* L21 MnAu₂Al: GGA-PBE net moment 3.90 μB/formula unit
* LiMgBS₃ (space group Cc, no. 9): HSEsol net moment 0.00 μB/formula unit
* Li₂MnTiO₄ (space group I4̄m2, no. 119): r²SCAN+U net moment 0.00 μB/formula unit
* CuHg2AlS4 (space group I-42m): HSE06 net moment 0.00 μB/formula unit
* Li₂Nb₈Rh₇Pt₂ (space group R3̄m, no. 166): r²SCAN+rVV10 (remark: the magnetic order is undecided) net moment 0.35 μB/formula unit
* CaYAs₂ (space group R3̄m, no. 166): r²SCAN net moment 0.00 μB/formula unit
* sodium thiochromite (NaCrS₂) (space group P3̄m1, no. 164): LDA+U (remark: other calculations of this phase find no net moment) net moment 3.0 μB/formula unit
* Mg6RhCd2 (space group P-62m): GGA-PBEsol net moment 0.00 μB/formula unit
* AgZn₂F₅ (space group C2/m, no. 12): r²SCAN net moment 0.00 μB/formula unit
* TiCrSi₂ (space group Cmmm, no. 65): r²SCAN net moment 0.00 μB/formula unit
* Cr₂Ag₂SbS₆ (space group C2/m, no. 12): PBEsol+SOC (remark: other calculations of this phase find no net moment) net moment 5.00 μB/formula unit
* Lu3GaN (space group Pm-3m): GGA-PBE net moment 0.00 μB/formula unit
* TaW₂ (space group P3̄c1, no. 165): r²SCAN net moment 0.00 μB/formula unit
* MnFeAl3 (space group Cmcm): AM05 (remark: another spin order may be lower) net moment 1.65 μB/formula unit
* Mn₃Cr₂V(PO₄)₆ (space group P1, no. 1): r²SCAN+U net moment 4.00 μB/formula unit
* La₅SnSi₂ (space group I4/mcm, no. 140): r²SCAN net moment 1.11 μB/formula unit